Within DFT (r2SCAN), Ba3Pd7Ge4 (C2/m) is found to have a shortest Pd–Ge distance of 2.44 angstrom, a shortest Ba–Pd distance of 3.23 angstrom and a shortest Ba–Ge distance of 3.31 angstrom.
NaLuFeO₃ (Cmcm, #63) was studied in r2SCAN+U, where its shortest Fe–O distance equals 1.87 angstrom, its shortest Lu–O distance equals 2.18 angstrom and its shortest Na–O distance equals 2.42 angstrom.
Within DFT (r2SCAN), Sc₄Pt₂AgAu (R-3m, #166) is found to have a shortest Sc–Pt distance of 2.83 angstrom, a shortest Sc–Au distance of 2.88 angstrom and a shortest Sc–Ag distance of 2.89 angstrom.
Sr2ZnO3 (Immm) was studied in DFT (r2SCAN), where its shortest Zn–O distance equals 1.99 angstrom and its shortest Sr–O distance equals 2.50 angstrom.
La6Mg23Bi (Fm-3m) was studied in DFT (r2SCAN), where its first-neighbor distance r(Mg–Mg) equals 3.01 angstrom and its shortest La–Bi distance equals 3.24 angstrom.
Na₂Ni(PO₄)F (P2₁/c, #14) was studied in r2SCAN+U, where its shortest P–O distance equals 1.52 angstrom, its shortest Ni–F distance equals 2.02 angstrom, its shortest Na–O distance equals 2.28 angstrom and its shortest Na–F distance equals 2.32 angstrom.
C₁₅H₁₂Br₂N₂O₃ (Cc, #9) was studied in r2SCAN+rVV10, where its shortest H–N distance equals 1.02 angstrom, its shortest H–O distance equals 1.02 angstrom, its shortest C–H distance equals 1.08 angstrom, its shortest C–O distance equals 1.23 angstrom, its shortest C–N distance equals 1.29 angstrom and its first-neighbor distance r(C–C) equals 1.38 angstrom.
PrMnGe (P4/nmm) was studied in DFT (r2SCAN), where its shortest Mn–Ge distance equals 2.64 angstrom and its shortest Pr–Ge distance equals 3.14 angstrom.